{"formula": "MgLiCl3", "sg": "P-31m, No. 162", "xc": "r²SCAN+rVV10", "cell volume (10 atoms) [Å³]": 222.7}
{"formula": "KNaLiNiO2", "sg": "I-4m2", "xc": "HSE06", "cell volume [Å³]": 179.4, "number of formula units Z": 2, "volume per atom [Å³]": 14.95}
{"formula": "Fe7Ir", "sg": "P4/mmm", "xc": "PET-OMat-S (machine-learned potential)", "cell volume [Å³]": 97.22, "number of formula units Z": 1}
{"formula": "Zr2AlKO6", "sg": "P4/mmm, No. 123", "xc": "PBEsol", "cell volume (Z = 1) [Å³]": 133.8}
{"formula": "GaBr2", "sg": "Cm, No. 8", "xc": "rev-vdW-DF2", "cell volume (12 atoms) [Å³]": 393.3}
{"formula": "BiSbSTe2", "sg": "Cm, No. 8", "xc": "PBEsol", "cell volume (Z = 4) [Å³]": 590.4, "volume per atom [Å³]": 29.52}
{"formula": "CeZnGe", "sg": "P63/mmc", "xc": "r²SCAN", "cell volume (12 atoms) [Å³]": 267.5}
{"formula": "Ti2ZrPb3O9", "sg": "P4mm, No. 99", "xc": "MACE-MPA-0 (machine-learned potential)", "cell volume [Å³]": 221.0, "number of atoms in the cell": 15, "volume per atom [Å³]": 14.74}